formula & space group & system & functional & result \\
\hline
tetragonal Pd$_{4}$AgHg$_{3}$ & P4/mmm, no. 123 & (100)-oriented surface & DFT (r2SCAN) & surface energy 1.01 J/m² \\
hexagonal Mg$_{3}$Ru$_{2}$PtSn$_{3}$ & P$\bar{6}$2m, no. 189 & - & DFT (r2SCAN) & field gradient Vzz (Mg) -1.25 ×10²¹ V/m²; field gradient's asymmetry (Mg) 0.66; quadrupole coupling size (Mg) 6.02 MHz; highest NQR line (Mg) 1.69 MHz; field gradient Vzz (Ru) 6.12 ×10²¹ V/m²; field gradient's asymmetry (Ru) 0.00 \\